Computed values

crystal, space group, theory, result
ScHfMo4, F-43m, GGA-PBEsol, volume of the unit cell 421.3 Å³; number of atoms in the cell 24
YAlN2, P3m1, r²SCAN, volume of the conventional unit cell 113.3 Å³; number of formula units Z 2